First-principles data

trigonal Y₃BiSe₂ (P3̄m1, trigonal) by a learned potential, harmonic, at constant volume, without any electrons' part, on a structure that the potential relaxed and DFT didn't → harmonic vibrational heat capacity at T = 298 K using a machine-learning force field (MLFF) 144.0 J/(mol K)
orthorhombic Mg₅Sn₂ (Cmcm, orthorhombic) by DFT-r2SCAN → distance to the convex hull 85 meV atom⁻¹, cohesive energy (E_coh) 2.29 eV/atom, density of states at the Fermi level 0.35 per eV per atom, band-structure Sommerfeld coefficient γ_band 5.88 mJ/(mol K²), crystal density 3.58 g/cm^3, ΔE_f with SOC -0.139 eV/atom
Co3Ni2 (P4/mmm) by PBEsol+DMFT → electronic specific heat coefficient C_el/T 96.00 mJ/(mol K²)
orthorhombic Ca₅Te₄Se (Immm, orthorhombic) by r²SCAN+rVV10 → molar heat capacity at constant volume at 50 K 99 J/(mol K), molar heat capacity at constant volume at 100 K 185 J/(mol K), molar heat capacity at constant volume at 200 K 230 J/(mol K), molar heat capacity at constant volume at 298 K 240 J/(mol K), molar heat capacity at constant volume at 600 K 247 J/(mol K), molar heat capacity at constant volume at 1000 K 249 J/(mol K)
orthorhombic NaPbMgInSe₄ (Imma, orthorhombic) by a learned potential, harmonic, at constant volume, on a structure that the potential relaxed and DFT didn't → harmonic vibrational heat capacity at T = 298 K using a machine-learning force field (MLFF) 192.8 J/(mol K)
La3Pd3Ga8 (Immm) by DFT-r2SCAN → distance to the convex hull 61 meV atom⁻¹, cohesive energy (E_coh) 4.11 eV/atom, density of states at the Fermi level 0.42 per eV per atom, band-structure Sommerfeld coefficient γ_band 13.9 mJ/(mol K²), crystal density 7.83 g/cm^3
orthorhombic Ca₄Al₅Si₆ (Cmc2₁, orthorhombic) by DFT-r2SCAN → distance to the convex hull 56 meV atom⁻¹, cohesive energy (E_coh) 3.97 eV/atom, density of states at the Fermi level 0.20 per eV per atom, band-structure Sommerfeld coefficient γ_band 6.9 mJ/(mol K²), crystal density 2.46 g/cm^3
cubic NiSb₂ (nickel diantimonide) (Pa3̄, cubic), (001)-oriented surface, slab thickness = 9.3 Å by PBEsol+DMFT → electronic specific heat coefficient C_el/T 2.532 mJ/(mol K²)